Sn₆PdSr₂ in P3̄m1 | r²SCAN | volume of the unit cell: 242.8 Å³ | number of atoms in the cell: 9
KBaNb2O6 in P4/mmm | GGA-PBE | conventional cell volume (10 atoms): 135.4 Å³
ZnMnSe₂ in Cm | MACE-MPA-0 (machine-learned potential) | cell volume (Z = 2): 199.3 Å³
ordered Cd₀.₅Zn₀.₅Se in P3m1 | GGA-PBEsol | cell volume V (4 atoms): 101.0 Å³ | volume per atom: 25.24 Å³
MgSb₅ in P3m1 | r²SCAN+rVV10 | volume of the unit cell (72 atoms): 2136 Å³
YKSSe in R3m | HSE | unit cell volume (hexagonal axes): 329.6 Å³ | number of atoms in the cell: 12 | volume per atom: 27.46 Å³
GaLa₃ in I4̄2m | r²SCAN+rVV10 | unit cell volume (Z = 8): 1007 Å³
Heusler AlPd₂Zr | EAM (force field) | volume of the conventional unit cell: 286.4 Å³ | number of atoms in the cell: 16 | volume per atom: 17.90 Å³
AlPtY₂ in Amm2 | HSE | volume of the conventional unit cell: 189.8 Å³ | number of formula units Z: 2 | volume per atom: 23.73 Å³
Mn₂SeTe in P4̄m2 | GGA-PBEsol (remark: not the ground state) | unit cell volume: 108.8 Å³ | number of formula units Z: 1
InAsTe₃ in P2₁/c | r²SCAN+rVV10 | unit cell volume: 670.0 Å³ | number of atoms in the cell: 20
Sn₃Rb₂Te₅ in C2/m | HSE | conventional cell volume (Z = 2): 804.4 Å³ | volume per atom: 40.22 Å³
NbTiO4 in Cmmm | r²SCAN | unit cell volume: 133.3 Å³ | number of atoms in the cell: 12 | volume per atom: 11.11 Å³
Sn₃MgLa₂Sr₂O₁₂ in P1 | r²SCAN | volume of the conventional unit cell: 263.4 Å³ | number of atoms in the cell: 20
LiMn6Ge4Bi2 in P6/mmm | r²SCAN | cell volume (13 atoms): 239.1 Å³ | volume per atom: 18.39 Å³
TaNbCr4 in I-4m2 | GGA-PBEsol | cell volume V: 161.7 Å³ | number of formula units Z: 2 | volume per atom: 13.47 Å³